{"formula": "C11H10Cl2N4OZn", "sg": "#43", "xc": "r2SCAN+rVV10", "electrons per atom (filled shells, N 2p)": 3.8, "band centre from the valence band top (filled shells, N 2p) [eV]": -5.17, "electrons per atom (filled shells, H 1s)": 0.7, "band centre from the valence band top (filled shells, H 1s) [eV]": -6.19, "electrons per atom (filled shells, Cl 3p)": 5.7, "band centre from the valence band top (filled shells, Cl 3p) [eV]": -1.62}
{"formula": "CuAu-ordered GaInSb2", "experimental value": "Ga0.5In0.5Sb (alloy, F-43m): electronic permittivity 14.9 (polycrystal, 300 K, infrared reflectivity)", "xc": "HSEsol", "electronic permittivity": 14.32, "lowest optical vibration at Γ [cm⁻¹]": 49, "highest vibration at Γ, with the longitudinal shift [cm⁻¹]": 222}